DFT results

C4FeHgN4S4 (I-4), neutral H interstitial defect, 28-atom supercell, elemental reference states; HSE06 hybrid DFT (remark: doubtful: it includes the strain energy of another functional's geometry); E_f 0.78 eV
HfCuSiAs (P4/nmm); r2SCAN meta-GGA; DOS at the Fermi level (SOC included) 0.15 per eV per atom
Sr4Zn3F14 (P-62m); r2SCAN meta-GGA; calculated direct gap Eg^dir 5.68 eV
Ca2SeTe (R-3m); r2SCAN meta-GGA; calculated electronic band gap 1.96 eV
Co3Ni3Ta2 (Pmmm); r2SCAN meta-GGA; resistivity × MFP, worst axis 25.6 ×10⁻¹⁶ Ω m²; transport spin polarisation -18 %
Cu2NiPd2 (C2/m); r2SCAN meta-GGA; magnetic moment on the nickel atom 0.86 μB; magnetic moment on the palladium atom 0.12 μB
Mn5Ge3 (P63/mcm), (0001) surface, ending in Mn3Ge3 over 2 Mn and, on the other side, ending in 2 Mn over Mn3Ge3; r2SCAN meta-GGA; mean E_surf 1.20 J/m2; tensile surface stress averaged over both faces and all in-plane directions 0.5 N/m
Mn2O6Rh (P-31m); r2SCAN+U+rVV10; μ0M 0.60 T